HfMnAu4 (space group P4/mmm)
functional: r²SCAN
total magnetic moment: 4.14 μB per formula unit

UAl3 (space group Pm-3m)
functional: HSE
remark: not the ground state
total spin moment: 2.80 μB per formula unit

Ni2Au (space group P-3m1)
functional: rSCAN
remark: another spin order may be lower
total magnetic moment: 1.35 μB/formula unit

Se2S (space group C2/m)
functional: r2SCAN+rVV10
net moment per formula unit: 0.00 μB

PdAuF4 (space group C2/c)
functional: r²SCAN
magnetic moment: 0.00 μB/formula unit

RhPd12Ag3 (space group P4/mmm)
functional: r²SCAN
magnetic moment per formula unit: 5.0 μB

MgCoCuZn2As3 (space group R3m)
functional: r2SCAN+rVV10
net magnetic moment: 0.00 μB per formula unit

β-InSe
functional: optB86b-vdW
magnetic moment: 0.00 μB/formula unit

Cs9Ag3As2I6 (space group R-3m)
functional: r2SCAN+rVV10
magnetic moment per formula unit: 0.00 μB

Y4AuAl12 (space group Im-3m)
functional: r²SCAN
total magnetic moment: 0.00 μB per formula unit

CaHfN2 (space group P63mc)
functional: r²SCAN
net magnetic moment: 0.00 μB/formula unit

Nd2NiSb2 (space group P-4m2)
functional: r²SCAN
remark: 4f moments left out
net magnetic moment: 0.00 μB per formula unit

SrMg2MnH8 (space group P-3m1)
functional: r²SCAN
total magnetic moment: 0.00 μB per formula unit

Mn2PBr (space group P3m1)
functional: TPSS
magnetic moment: 0.14 μB per formula unit

VMnCoSi (space group F-43m)
functional: r²SCAN
remark: doubtful
magnetic moment: 1.00 μB per formula unit

NaAuGa2Te4 (space group I-4)
functional: r2SCAN+rVV10
total magnetic moment per formula unit: 0.00 μB

K2MnPdF6 (space group Fm-3m)
functional: HSE
total spin moment per formula unit: 3.0 μB

Zr2Cu3Zn (space group P63/mmc)
functional: r²SCAN
total spin moment: 2.05 μB per formula unit

ScBi3Ru2O9 (space group C2/m)
functional: DFT-LDA
remark: another spin order may be lower
total magnetic moment: 1.22 μB per formula unit

Cs3FeO3 (space group P21/c)
functional: r²SCAN
total spin moment per formula unit: 0.00 μB

PbMn2Cl6 (space group P-31m)
functional: DFT-LDA
remark: other calculations of this phase find no net moment
net moment per formula unit: 10.00 μB

BiPdTe (space group P213)
functional: GGA-PBE
total magnetic moment per formula unit: 0.00 μB

Fe4N (space group Pm-3m)
functional: r²SCAN
total magnetic moment: 10.87 μB per formula unit

Mn2GeTaSe6 (space group P-1)
functional: r2SCAN+rVV10
remark: the magnetic order is undecided
total magnetic moment per formula unit: 0.14 Bohr magnetons